Computed values

GW (G0W0@PBE) run on B1 lead sulfide finished: theoretical smallest direct gap = 0.609 eV [measured: smallest direct gap 0.41 eV (rocksalt, 300 K)]
r2SCAN+rVV10 run on Mg₃MnO₄ (space group Pmn2₁, no. 31) finished: density = 3.30 g/cm³, energy above competing phases = 117 meV/atom, cohesive energy = 5.17 eV/atom
r²SCAN run on Na5Ca2Al(PO4)4 (space group Cc) finished: largest piezoelectric shear coefficient = 15.0 pC/N, largest coupling of a shear thickness vibration = 6.9 %
GGA-PBEsol run on Pb₂NbTiO₆ (space group I4mm, no. 107) finished: theoretical band gap = 0.00 eV
r2SCAN+U run on Mn₅F₁₄ (space group P1̄, no. 2) finished: net moment = 1.11 μB per atom
a study of an altermagnet's splitting in HSE06 (with r2SCAN's k-mesh correction) run on Co₂Ga₂Se₂S₃ (space group C2, no. 5) finished: mean altermagnetic splitting in HSE06 = 0.068 eV
r²SCAN run on LaYNb₂O₈ (space group C2, no. 5), neutral vacancy on the Nb sublattice (V_Nb) (site 2 of 2), 24-atom cell finished: net spin moment of the cell = 5 μB, largest spin moment on one atom = 1.286 μB
PBE+D3 run on β-silicon nitride (space group P6₃/m, no. 176), Si-site B (B_Si), 1 in 12 (remark: doubtful: the moment doesn't fit the electron count, so bands are partly filled on this k-mesh) finished: net spin moment of the cell = 0.778 μB, largest spin moment on one atom = 0.160 μB
r²SCAN run on K₄Cr₃O₆Cl₇ (space group P1̄, no. 2) finished: net moment = 0.15 μB per atom
GGA-PBE run on diyttrium carbide electride finished: largest atomic moment = 0.04 μB, magnetisation = 0.07 T, size of the spin polarisation at Fermi level = 12 %, lead of parallel spins over the best other order = 8 meV per magnetic atom
GGA-PBE run on MgAg₂In (space group Fm3̄m, no. 225) finished: density = 7.60 g/cm³, energy above competing phases = -5 meV/atom, cohesive energy = 2.38 eV/atom, states at Fermi level = 0.21 per eV per atom
r2SCAN+rVV10 run on KBiCu2O4 (space group P4/mmm) finished: volume = 13.3 Å³ per atom
r2SCAN+rVV10 run on ordered Rb₀.₅Na₂.₅As (space group R3̄m, no. 166) finished: density = 2.62 g/cm³, energy above competing phases = 15 meV/atom, cohesive energy = 2.09 eV/atom
GW (G0W0@PBE) run on ZnO (zinc oxide) finished: theoretical band gap = 1.90 eV [measured: band gap 3.4 eV (298 K)]
r²SCAN run on Cr2CoAl2Si4 (space group I4/mmm) finished: energy of formation = -0.27 eV per atom
r²SCAN run on BaN2 (space group I4/mmm) finished: net moment = 0.00 μB per atom